{"compound": "tetragonal AgAu2Bi", "space_group": "P4/mmm", "method": "r²SCAN", "6p-projected electron count per Bi site in the occupied bands": 3.3, "centre of gravity of the occupied Bi 6p states with respect to the Fermi energy [eV]": -3.91}
{"compound": "trigonal IrCu2Zn6", "space_group": "P-3m1", "method": "r²SCAN", "average QTAIM charge of Ir [e]": -1.02, "average QTAIM charge of Cu [e]": -0.03, "average QTAIM charge of Zn [e]": 0.18}
{"compound": "Ni3Sb5Te", "space_group": "P2/m", "method": "r²SCAN", "EFG Vzz (Te) [×10²¹ V/m²]": -13.3, "Te-site field-gradient asymmetry parameter": 0.74}
{"compound": "hexagonal BaSr4InAl5", "space_group": "P-6m2", "method": "r²SCAN", "B0 [GPa]": 34}